Calculated properties

| compound | space group | system | theory | remark | result |
|---|---|---|---|---|---|
| ordered SnS₀.₅Se₀.₅(112̄0) slab | R3̄m | 4.1 Å slab | r2SCAN | - | calculated bandgap energy 1.50 eV |
| NiFe₂B₃ | P2₁/m | - | r2SCAN | the magnetic order is undecided | maximum local magnetic moment 2.12 μB; magnetic polarization J 0.92 T; magnitude of the spin polarisation P at the Fermi energy 19 %; lowest energy among non-FM spin configurations, referenced to FM 1 meV per magnetic atom |
| SnCu₈ | I4/mmm | - | r2SCAN | - | calculated bandgap energy 0.00 eV |
| CoK₃F₆ | Fm3̄m | - | r²SCAN+U | - | volume 15.7 Å³/atom |
| antiperovskite SnCr₃N | - | - | PBE | - | ρ 7.74 g cm⁻³; decomposition energy (negative if stable) 105 meV atom⁻¹; atomization energy per atom 4.29 eV atom⁻¹; electronic DOS g(EF) 0.96 per eV per atom |
| SnPbF₄ | Aem2 | - | r²SCAN+rVV10, at 0 K, by one route | - | spontaneous polarization Ps 25.6 μC/cm² |
| Cu₂Mg₃Si | P3̄m1 | - | r2SCAN | - | net magnetization 0.00 μB per atom |
| ordered Sc₀.₅In₀.₅N | R3̄m | +5.4% shear deformation between [0001] and [11̄00] | PBEsol | doubtful | directionally averaged hole effective mass (harmonic mean) 0.401 m0 |